Calculated properties

We ran r²SCAN on Sc$_2$Mg$_5$Zr (I4/mmm, #139) and found that its energy above hull is 59 meV/atom, its cohesive energy is 2.77 eV/atom, its states at Fermi level is 0.52 per eV per atom, its unenhanced Sommerfeld coefficient is 9.76 mJ/(mol K²) and its density is 2.79 g/cm³. We ran r²SCAN on CaZn$_4$ (I4/mmm, #139) and found that its energy above hull is 24 meV/atom, its cohesive energy is 1.84 eV/atom, its states at Fermi level is 0.46 per eV per atom, its unenhanced Sommerfeld coefficient is 5.40 mJ/(mol K²) and its density is 5.42 g/cm³. We ran r²SCAN on Ti$_4$WPd$_3$ (P4/mmm, #123) and found that its energy above hull is 53 meV/atom, its cohesive energy is 5.28 eV/atom, its states at Fermi level is 0.83 per eV per atom, its unenhanced Sommerfeld coefficient is 15.76 mJ/(mol K²), its density is 9.12 g/cm³ and its formation energy with spin-orbit coupling is -0.396 eV/atom. We ran r²SCAN on TiTaAl (P63/mmc) and found that its energy above hull is 0.0 meV/atom, its cohesive energy is 5.76 eV/atom, its states at Fermi level is 0.32 per eV per atom, its unenhanced Sommerfeld coefficient is 2.25 mJ/(mol K²), its density is 8.56 g/cm³ and its formation energy with spin-orbit coupling is -0.347 eV/atom. We ran r²SCAN on Mg$_4$Pd$_2$GeSi (P$\bar{6}$m2, #187) and found that its energy above hull is 100 meV/atom, its cohesive energy is 3.38 eV/atom, its states at Fermi level is 0.27 per eV per atom, its unenhanced Sommerfeld coefficient is 5.12 mJ/(mol K²) and its density is 4.88 g/cm³. We ran r²SCAN on ScNiPtGa (P$\bar{6}$m2, #187) and found that its energy above hull is 49 meV/atom, its cohesive energy is 5.14 eV/atom, its states at Fermi level is 0.67 per eV per atom, its unenhanced Sommerfeld coefficient is 6.28 mJ/(mol K²), its density is 9.72 g/cm³ and its formation energy with spin-orbit coupling is -0.831 eV/atom. We ran r2SCAN+rVV10 on Ba$_3$Au$_4$Sb$_4$ (Immm, #71) and found that its energy above hull is 70 meV/atom, its cohesive energy is 3.82 eV/atom, its states at Fermi level is 0.30 per eV per atom, its unenhanced Sommerfeld coefficient is 7.9 mJ/(mol K²), its density is 8.79 g/cm³ and its formation energy with spin-orbit coupling is -0.817 eV/atom. We ran r²SCAN on ZrTi2Ni3PdAs4 (Pm) and found that its energy above hull is 35 meV/atom, its cohesive energy is 4.83 eV/atom, its states at Fermi level is 0.16 per eV per atom, its unenhanced Sommerfeld coefficient is 4.2 mJ/(mol K²) and its density is 7.43 g/cm³. We ran r²SCAN on CaNiCuAs$_2$ (I$\bar{4}$m2, #119) and found that its energy above hull is 52 meV/atom, its cohesive energy is 3.91 eV/atom, its states at Fermi level is 0.29 per eV per atom, its unenhanced Sommerfeld coefficient is 3.45 mJ/(mol K²) and its density is 6.14 g/cm³. We ran r²SCAN on Ba$_2$CuRhO$_6$ (C2/m, #12) and found that its energy above hull is 32 meV/atom, its cohesive energy is 4.76 eV/atom, its states at Fermi level is 0.33 per eV per atom, its unenhanced Sommerfeld coefficient is 7.8 mJ/(mol K²) and its density is 6.66 g/cm³. When Ti4Nb4Ir (I4/mmm) is calculated with r²SCAN, the energy above hull is 41 meV/atom, the cohesive energy is 5.96 eV/atom, the states at Fermi level is 1.39 per eV per atom, the unenhanced Sommerfeld coefficient is 29.61 mJ/(mol K²), the density is 8.27 g/cm³ and the formation energy with spin-orbit coupling is -0.232 eV/atom. We ran r²SCAN on Ag$_2$Ga$_5$Al$_5$ (C2/m, #12) and found that its energy above hull is 135 meV/atom, its cohesive energy is 3.04 eV/atom, its states at Fermi level is 0.35 per eV per atom, its unenhanced Sommerfeld coefficient is 9.8 mJ/(mol K²) and its density is 5.49 g/cm³. When Ta$_5$Nb$_2$Co$_6$ (R$\bar{3}$m, #166) is calculated with r²SCAN, the energy above hull is 40 meV/atom, the cohesive energy is 6.37 eV/atom, the states at Fermi level is 0.89 per eV per atom, the unenhanced Sommerfeld coefficient is 27.2 mJ/(mol K²), the density is 12.94 g/cm³ and the formation energy with spin-orbit coupling is -0.147 eV/atom. When NbNi$_{12}$Al$_3$ (P4/mmm, #123) is calculated with r²SCAN, the energy above hull is 1 meV/atom, the cohesive energy is 4.96 eV/atom, the states at Fermi level is 0.48 per eV per atom, the unenhanced Sommerfeld coefficient is 18.2 mJ/(mol K²) and the density is 8.12 g/cm³. We ran r²SCAN on Sc$_3$Ni$_2$Sn$_4$ (C2/m, #12) and found that its energy above hull is 40 meV/atom, its cohesive energy is 4.37 eV/atom, its states at Fermi level is 0.51 per eV per atom, its unenhanced Sommerfeld coefficient is 10.89 mJ/(mol K²), its density is 6.59 g/cm³ and its formation energy with spin-orbit coupling is -0.549 eV/atom. We ran r²SCAN on Y$_4$Mg$_3$Pd (P4/mmm, #123) and found that its energy above hull is 27 meV/atom, its cohesive energy is 3.51 eV/atom, its states at Fermi level is 0.71 per eV per atom, its unenhanced Sommerfeld coefficient is 13.44 mJ/(mol K²) and its density is 4.29 g/cm³.